Calculations on Ca2RhCuIn [Imm2] with r2SCAN yield an energy above the hull (EAH) of 16 meV atom⁻¹, a cohesive energy per atom of 3.61 eV atom⁻¹, a N(EF) of 0.55 per eV per atom, a γ_band of 6.50 mJ/(mol K²) and a calculated density of 5.44 g/cm3.

Calculations on Mg3Pt7 [No. 12] with r2SCAN yield an energy above the hull (EAH) of 17 meV atom⁻¹, a cohesive energy per atom of 5.15 eV atom⁻¹, a N(EF) of 0.61 per eV per atom, a γ_band of 14.3 mJ/(mol K²), a calculated density of 15.62 g/cm3 and a DFT+SOC formation energy of -0.635 eV atom⁻¹.